First-principles data

Calculations on Cs2CuP in Cmcm with r2SCAN+rVV10 shifted to the HSE06 gap yield a RI (long-wavelength limit) of 2.52, an ε∞ of 6.33, a refractive index at 589 nm of 3.09, a long-wavelength birefringence of 0.276, a birefringence at a wavelength of 589 nm of 0.839 and a threshold energy for direct absorption of 1 per micrometer of 1.84 eV.
With r2SCAN+rVV10 shifted to the HSE06 gap, we obtain for Tl₂CdSiTe₄ in I-42m a RI (long-wavelength limit) of 3.27, an ε∞ of 10.7, a refractive index at 589 nm of 3.93, a long-wavelength birefringence of 0.073, a birefringence at a wavelength of 589 nm of 0.304 and a threshold energy for direct absorption of 1 per micrometer of 1.61 eV.
Calculations on Ba2Eu2ZnPtO8 in Pnma with r2SCAN shifted to the HSE06 gap yield a RI (long-wavelength limit) of 2.15, an ε∞ of 4.62, a refractive index at 589 nm of 2.26, a long-wavelength birefringence of 0.031, a birefringence at a wavelength of 589 nm of 0.062 and a constringence of 8.2.
Calculations on Cs3KZn2Sn2 in Pm with r2SCAN shifted to the HSE06 gap yield a RI (long-wavelength limit) of 3.06, an ε∞ of 9.37, a refractive index at 589 nm of 3.75, a long-wavelength birefringence of 0.663, a birefringence at a wavelength of 589 nm of 1.237 and a threshold energy for direct absorption of 1 per micrometer of 0.92 eV.
With r2SCAN+U shifted to the HSE06 gap, we obtain for NiRhNbO₆ in P4₂nm a RI (long-wavelength limit) of 3.58, an ε∞ of 12.8, a refractive index at 589 nm of 2.67, a long-wavelength birefringence of 0.303, a birefringence at a wavelength of 589 nm of 0.546 and a threshold energy for direct absorption of 1 per micrometer of 1.15 eV.
With r2SCAN+U shifted to the HSE06 gap, we obtain for Ba₂CeUO₆ in C2/m a RI (long-wavelength limit) of 1.96, an ε∞ of 3.84, a refractive index at 589 nm of 1.99, a long-wavelength birefringence of 0.023, a birefringence at a wavelength of 589 nm of 0.024 and a constringence of 37.
With r2SCAN shifted to the HSE06 gap, we obtain for AgCuPu₂O₈ in P-1 a RI (long-wavelength limit) of 2.87, an ε∞ of 8.26, a refractive index at 589 nm of 3.91, a long-wavelength birefringence of 0.471, a birefringence at a wavelength of 589 nm of 2.458 and a threshold energy for direct absorption of 1 per micrometer of 1.84 eV.
Calculations on Ba₂BiNbO₆ in C2/m with r2SCAN shifted to the HSE06 gap yield a RI (long-wavelength limit) of 2.26, an ε∞ of 5.10, a refractive index at 589 nm of 2.35, a long-wavelength birefringence of 0.017, a birefringence at a wavelength of 589 nm of 0.012 and a constringence of 17.
Calculations on Ba₂Cu₂Cd₂S₅ in C2/m with r2SCAN shifted to the HSE06 gap yield a RI (long-wavelength limit) of 2.42, an ε∞ of 5.87, a refractive index at 589 nm of 2.61, a long-wavelength birefringence of 0.106, a birefringence at a wavelength of 589 nm of 0.187 and a threshold energy for direct absorption of 1 per micrometer of 2.33 eV.
Calculations on Tl₂AgRhF₆ in Fm-3m with r2SCAN shifted to the HSE06 gap yield a RI (long-wavelength limit) of 1.91, an ε∞ of 3.64, a refractive index at 589 nm of 1.97, a constringence of 21, a threshold energy for direct absorption of 1 per micrometer of 3.70 eV and a calculated absorption onset energy minus bandgap of 0.45 eV.
Calculations on CsCu₂AtCl₂ in P2₁/m with r2SCAN shifted to the HSE06 gap + spin-orbit coupling yield a RI (long-wavelength limit) of 2.02, an ε∞ of 4.07, a refractive index at 589 nm of 2.10, a long-wavelength birefringence of 0.115, a birefringence at a wavelength of 589 nm of 0.161 and a constringence of 14.
Calculations on ordered AgI₀.₅Br₀.₅ in I-42d with r2SCAN+rVV10 shifted to the HSE06 gap yield a RI (long-wavelength limit) of 2.07, an ε∞ of 4.29, a refractive index at 589 nm of 2.19, a long-wavelength birefringence of 0.012, a birefringence at a wavelength of 589 nm of 0.013 and a threshold energy for direct absorption of 1 per micrometer of 2.45 eV.
With r2SCAN+U shifted to the HSE06 gap, we obtain for zinc-blende CoO in F-43m a RI (long-wavelength limit) of 2.06, an ε∞ of 4.26, a refractive index at 589 nm of 2.15, a threshold energy for direct absorption of 1 per micrometer of 3.29 eV, a calculated absorption onset energy minus bandgap of 0.92 eV and a threshold energy for direct absorption of 10 per micrometer of 3.95 eV. Measurements on CoO (Fm-3m) find a refractive index of 2.3 (at 589 nm) and an electronic permittivity of 5.4 (295 K).
With r2SCAN+rVV10 shifted to the HSE06 gap, we obtain for CsTl₂AcBr₆ in R3 a RI (long-wavelength limit) of 1.85, an ε∞ of 3.42, a refractive index at 589 nm of 1.90, a long-wavelength birefringence of 0.023, a birefringence at a wavelength of 589 nm of 0.027 and a constringence of 22.
With r2SCAN shifted to the HSE06 gap, we obtain for SrCa2(TeO3)3 in P21 a RI (long-wavelength limit) of 1.83, an ε∞ of 3.36, a refractive index at 589 nm of 1.87, a long-wavelength birefringence of 0.073, a birefringence at a wavelength of 589 nm of 0.081 and a constringence of 29.
With r2SCAN+U+rVV10 shifted to the HSE06 gap, we obtain for Tl₃Ni₂F₇ in Cmmm a RI (long-wavelength limit) of 1.91, an ε∞ of 3.66, a refractive index at 589 nm of 1.96, a long-wavelength birefringence of 0.051, a birefringence at a wavelength of 589 nm of 0.062 and a constringence of 26.
With r2SCAN+U shifted to the HSE06 gap, we obtain for ZnMnIn₂O₆ in R3 a RI (long-wavelength limit) of 2.24, an ε∞ of 5.00, a refractive index at 589 nm of 2.34, a long-wavelength birefringence of 0.038, a birefringence at a wavelength of 589 nm of 0.038 and a constringence of 14.
With r2SCAN+rVV10 shifted to the HSE06 gap, we obtain for UO₂Cl₂·H₂O in P2₁/m a RI (long-wavelength limit) of 1.76, an ε∞ of 3.11, a refractive index at 589 nm of 1.80, a long-wavelength birefringence of 0.080, a birefringence at a wavelength of 589 nm of 0.093 and a constringence of 30. When UO2Cl2(H2O) (phase not stated) is measured, the refractive index is 1.672 (at 589 nm, least principal value).
With r2SCAN shifted to the HSE06 gap + spin-orbit coupling, we obtain for PbYGaCl₆ in P4₂nm a RI (long-wavelength limit) of 1.93, an ε∞ of 3.71, a refractive index at 589 nm of 2.00, a long-wavelength birefringence of 0.041, a birefringence at a wavelength of 589 nm of 0.042 and a constringence of 17.
With r2SCAN+U shifted to the HSE06 gap, we obtain for CeZr₂MoO₈ in Cmmm a RI (long-wavelength limit) of 2.33, an ε∞ of 5.44, a long-wavelength birefringence of 0.228, a birefringence at a wavelength of 589 nm of 0.129, a threshold energy for direct absorption of 1 per micrometer of 1.88 eV and a calculated absorption onset energy minus bandgap of 0.24 eV.
With r2SCAN+rVV10 shifted to the HSE06 gap, we obtain for ordered Na₀.₅Li₀.₅ZnCl₃ in C2/c a RI (long-wavelength limit) of 1.71, an ε∞ of 2.91, a refractive index at 589 nm of 1.73, a long-wavelength birefringence of 0.010, a birefringence at a wavelength of 589 nm of 0.010 and a constringence of 45.
With r2SCAN shifted to the HSE06 gap, we obtain for NaGaO2 in R-3m a RI (long-wavelength limit) of 1.78, an ε∞ of 3.16, a refractive index at 589 nm of 1.80, a long-wavelength birefringence of 0.068, a birefringence at a wavelength of 589 nm of 0.072 and a constringence of 49.
With r2SCAN shifted to the HSE06 gap, we obtain for Sr₄Hf₃O₁₀ in Cmce a RI (long-wavelength limit) of 1.93, an ε∞ of 3.74, a refractive index at 589 nm of 1.97, a long-wavelength birefringence of 0.025, a birefringence at a wavelength of 589 nm of 0.026 and a constringence of 43.
Calculations on gallium metaphosphate in P2₁/c with r2SCAN shifted to the HSE06 gap yield a RI (long-wavelength limit) of 1.51, an ε∞ of 2.29, a refractive index at 589 nm of 1.52, a long-wavelength birefringence of 0.011, a birefringence at a wavelength of 589 nm of 0.011 and a constringence of 82.